Simulation summary

Formula	Space group	Theory	Result
NbCuCs2Se4	Fddd	HSE06	conventional cell volume (Z = 8) 2250 Å³; volume per atom 35.15 Å³
Ir (iridium)	-	SCAN	cell volume V 55.10 Å³; number of atoms in the cell 4; volume per atom 13.78 Å³
Al3Ga2Zn3	Cmcm	r²SCAN	cell volume 536.0 Å³; number of atoms in the cell 32
RbClF	I4/mmm	LDA	cell volume V 271.0 Å³; number of atoms in the cell 12
γ-stannous fluoride	-	PBEsol	volume of the conventional unit cell (12 atoms) 210.3 Å³; volume per atom 17.52 Å³
In2Ga2P3Sb	Cm	SevenNet-0 (machine-learned potential)	cell volume 409.0 Å³; number of atoms in the cell 16; volume per atom 25.57 Å³
Sn3Ag8	P2_1/m	r²SCAN	unit cell volume (Z = 2) 420.0 Å³
Zn2CdS2Se	I-4m2	PET-OMAD-S+D3(BJ) (machine-learned potential)	volume of the conventional unit cell (Z = 2) 256.3 Å³; volume per atom 21.36 Å³
SnGeO2	Pc	vdW-DF3-opt2	volume of the conventional unit cell 142.1 Å³; number of formula units Z 2
Fe2ScGeC	Cmcm	r²SCAN	volume of the unit cell 261.2 Å³; number of atoms in the cell 20
ZrGeO4	Pmn21	rigid-ion Morse (force field)	unit cell volume (Z = 2) 133.0 Å³; volume per atom 11.08 Å³
Ag40SnSi7O32	Cm	HSEsol	cell volume V (160 atoms) 2232 Å³
PtFeO2	R-3m	MACE-MPA-0 (machine-learned potential)	cell volume V (hexagonal axes) 146.1 Å³; number of atoms in the cell 12; volume per atom 12.17 Å³
Ca3Sr2Ge3	I-42m	r²SCAN	unit-cell volume (Z = 4) 948.5 Å³
CaLi2Na2P2	R-3m	r²SCAN	volume of the conventional unit cell (hexagonal axes, Z = 3) 409.3 Å³
HfLaAs2	R-3m	r²SCAN+rVV10	volume of the conventional unit cell (hexagonal axes) 284.1 Å³; number of atoms in the cell 12